DFT results

r²SCAN predicts that FeNiK₂O₄ in I-4, #82 has a magnetization M of 0.2 μ_B/atom.